First-principles data

| formula | space group | system | method | Eg from paramagnetic DMFT optics [eV] | R(5000 nm) from DMFT [%] | DMFT absorption coefficient at 5000 nm [per μm] | ∫σ_DMFT(ω)dω/∫σ_band(ω)dω for ħω below 0.5 eV [%] | solar absorptance αs of the smooth metallic surface (DMFT) [%] | DMFT luminous transmittance of a 10 nm thick metallic film [%] |
|---|---|---|---|---|---|---|---|---|---|
| Ti4N5 | I4/m | double counting: following, bands: pbesol, kelvin: 600, wavelength: 5000 | PBEsol+DMFT at 600 K with no U on the anions | 0.0 | 91 | 31.0 | 92 | 61.5 | 38 |